* antifluorite magnesium silicide, p-type carriers: r2SCAN with spin–orbit coupling (remark: The undoped crystal's own electrons and holes change the coefficient by 10 μV/K or more up to 10¹⁹ per cm³ at 600 K and up to 10¹⁹ at 900 K, and the second set's often at heavier doping and lower temperature too. Those values, of which some even have their sign reversed, hang on the gap, and on giving electrons and holes the same relaxation time. r2SCAN usually makes a gap too narrow. HSE06 gives these bands a gap of 0.55 eV) Seebeck coefficient at 900 K (doping 1e+18 per cm³) -2 μV/K, Seebeck coefficient at 900 K (doping 1e+19 per cm³) 169 μV/K, Seebeck coefficient at 900 K (doping 1e+20 per cm³) 295 μV/K, Seebeck coefficient at 900 K (doping 1e+21 per cm³) 127 μV/K
* AsS$_{2}$Te (space group P1), p-type carriers: HSE06 with spin–orbit coupling Seebeck coefficient at 900 K (doping 1e+18 per cm³) 699 μV/K, Seebeck coefficient at 900 K (doping 1e+19 per cm³) 502 μV/K, Seebeck coefficient at 900 K (doping 1e+20 per cm³) 304 μV/K, Seebeck coefficient at 900 K (doping 1e+21 per cm³) 105 μV/K
* Fe2TiSi (space group Fm-3m), holes: r2SCAN with spin–orbit coupling (remark: The undoped crystal's own electrons and holes change the coefficient by 10 μV/K or more up to 10¹⁸ per cm³ at 600 K and up to 10¹⁹ at 900 K, and the second set's often at heavier doping and lower temperature too. Those values hang on the gap, and on giving electrons and holes the same relaxation time) Seebeck coefficient at 900 K (doping 1e+18 per cm³) 252 μV/K, Seebeck coefficient at 900 K (doping 1e+19 per cm³) 398 μV/K, Seebeck coefficient at 900 K (doping 1e+20 per cm³) 323 μV/K, Seebeck coefficient at 900 K (doping 1e+21 per cm³) 177 μV/K
* tantala (space group Cm), p-type carriers: r2SCAN with spin–orbit coupling Seebeck coefficient at 900 K (doping 1e+18 per cm³) 841 μV/K, Seebeck coefficient at 900 K (doping 1e+19 per cm³) 642 μV/K, Seebeck coefficient at 900 K (doping 1e+20 per cm³) 444 μV/K, Seebeck coefficient at 900 K (doping 1e+21 per cm³) 248 μV/K
* AlS$_{5}$ScSr$_{2}$ (space group Cmc2$_{1}$), mobile electrons: r2SCAN with spin–orbit coupling Seebeck coefficient at 900 K (doping 1e+18 per cm³) -614 μV/K, Seebeck coefficient at 900 K (doping 1e+19 per cm³) -416 μV/K, Seebeck coefficient at 900 K (doping 1e+20 per cm³) -222 μV/K, Seebeck coefficient at 900 K (doping 1e+21 per cm³) -55 μV/K
* CuPt-ordered GaAlAs2 (space group R3m), electrons: HSE06 with spin–orbit coupling Seebeck coefficient at 900 K (doping 1e+18 per cm³) -486 μV/K, Seebeck coefficient at 900 K (doping 1e+19 per cm³) -314 μV/K, Seebeck coefficient at 900 K (doping 1e+20 per cm³) -210 μV/K
* Ge$_{2}$K$_{2}$O$_{6}$Zn (space group C222$_{1}$), mobile electrons: r2SCAN with spin–orbit coupling Seebeck coefficient at 900 K (doping 1e+18 per cm³) -527 μV/K, Seebeck coefficient at 900 K (doping 1e+19 per cm³) -331 μV/K, Seebeck coefficient at 900 K (doping 1e+20 per cm³) -152 μV/K
* LiSr2NH2 (space group Pnma), holes: HSE06 with spin–orbit coupling (remark: The holes are so heavy that they may hop rather than move in bands, which the calculation assumes) Seebeck coefficient at 900 K (doping 1e+18 per cm³) 869 μV/K, Seebeck coefficient at 900 K (doping 1e+19 per cm³) 671 μV/K, Seebeck coefficient at 900 K (doping 1e+20 per cm³) 472 μV/K, Seebeck coefficient at 900 K (doping 1e+21 per cm³) 273 μV/K
* Si(PO4)(OH) (space group C2/c), holes: HSE06 with spin–orbit coupling Seebeck coefficient at 900 K (doping 1e+18 per cm³) 798 μV/K, Seebeck coefficient at 900 K (doping 1e+19 per cm³) 600 μV/K, Seebeck coefficient at 900 K (doping 1e+20 per cm³) 402 μV/K, Seebeck coefficient at 900 K (doping 1e+21 per cm³) 208 μV/K
* indium vanadate-I, p-type carriers: HSE06 with spin–orbit coupling Seebeck coefficient at 900 K (doping 1e+18 per cm³) 812 μV/K, Seebeck coefficient at 900 K (doping 1e+19 per cm³) 614 μV/K, Seebeck coefficient at 900 K (doping 1e+20 per cm³) 416 μV/K, Seebeck coefficient at 900 K (doping 1e+21 per cm³) 225 μV/K
* M-type lutetium tantalate, mobile electrons: HSE06 with spin–orbit coupling Seebeck coefficient at 900 K (doping 1e+18 per cm³) -785 μV/K, Seebeck coefficient at 900 K (doping 1e+19 per cm³) -587 μV/K, Seebeck coefficient at 900 K (doping 1e+20 per cm³) -389 μV/K, Seebeck coefficient at 900 K (doping 1e+21 per cm³) -197 μV/K
* rubidium tetrafluoroborate (space group Pnma), mobile electrons: HSE06 with spin–orbit coupling Seebeck coefficient at 900 K (doping 1e+18 per cm³) -564 μV/K, Seebeck coefficient at 900 K (doping 1e+19 per cm³) -366 μV/K, Seebeck coefficient at 900 K (doping 1e+20 per cm³) -180 μV/K